Task: estimate the HSE result for the point defect N$_\text{O}$ in LiNbO3-type zinc metagermanate (#161).
Answer: (0/+) CTL above the VBM 0.72 eV, (0/+) CTL below the CBM 2.95 eV, (-/0) CTL above the VBM 2.06 eV and (-/0) CTL below the CBM 1.62 eV

Q: What does HSE give for the (Zn$_\text{Sn}$ + Zn$_\text{Sn}$) complex in rutile tin dioxide (remark: the host may rearrange around Zn_Sn–Zn_Sn(-2))?
A: The (3-/2-) CTL above the VBM is 2.24 eV and the (3-/2-) CTL below the CBM is 0.60 eV.

Q: What does HSE give for the point defect V$_\text{Bi}$ in bismuth indium selenide BiInSe$_3$ (#36) (remark: further charges may be stable)?
A: The (3-/+) CTL above the VBM is 0.79 eV and the (3-/+) CTL below the CBM is 0.70 eV.

Q: What does r2SCAN with HSE06 band edges give for the point defect v$_\text{S}$ in VK$_3$O$_3$S (#11) (remark: further charges may be stable)?
A: The (0/+) CTL above the VBM is 2.49 eV and the (0/+) CTL below the CBM is 1.84 eV.

Task: estimate the r2SCAN+rVV10 with HSE06 band edges result for the point defect V$_\text{Bi}$ in barium bismuth indium selenide Ba$_2$BiInSe$_5$ (#36) (remark: further charges may be stable).
Answer: (+/3+) CTL above the VBM 0.11 eV, (+/3+) CTL below the CBM 1.67 eV, (2-/+) CTL above the VBM 0.86 eV, (2-/+) CTL below the CBM 0.92 eV, (3-/2-) CTL above the VBM 0.93 eV and (3-/2-) CTL below the CBM 0.85 eV

Task: estimate the r2SCAN with HSE06 band edges result for the point defect V$_\text{Si}$ in Cd$_2$Si$_2$AsP$_3$ (#5) (remark: further charges may be stable).
Answer: (3-/2-) CTL above the VBM 1.63 eV, (3-/2-) CTL below the CBM 0.28 eV, (4-/3-) CTL above the VBM 1.65 eV and (4-/3-) CTL below the CBM 0.26 eV

Q: What does r2SCAN with HSE06 band edges give for the point defect F$_\text{O}$ in brannerite-type zinc metavanadate (Wyckoff site 4i, x = 0.35, y = 0, z = 0.89)?
A: The (0/+) CTL above the VBM is 2.37 eV and the (0/+) CTL below the CBM is 1.44 eV.

Task: estimate the r2SCAN with HSE06 band edges result for the point defect V$_\text{Mg}$ in BiMg$_2$O$_6$P (#62) (4c site (0.41, 0.25, 0.8)) (remark: further charges may be stable).
Answer: (2-/-) CTL above the VBM 1.87 eV and (2-/-) CTL below the CBM 3.21 eV